r²SCAN+rVV10 gives a configurationally random alloy of Ga0.933Mn0.067Sb (F-43m) a mean nearest-neighbor Ga–Sb bond distance of 2.64 Å and a mean nearest-neighbor Mn–Sb bond distance of 2.67 Å.
r²SCAN+rVV10 predicts that Tl2TiBr2Cl4 (C2/m) has a principal EFG component V_zz at the Br site of 13.7 ×10²¹ V/m², an asymmetry parameter η of the Br EFG tensor of 0.00, a size of the Br NMR quadrupolar coupling C_Q of 103 MHz, a highest Br NQR frequency of 51.3 MHz, a principal EFG component V_zz at the Cl site of 6.02 ×10²¹ V/m² and an asymmetry parameter η of the Cl EFG tensor of 0.23.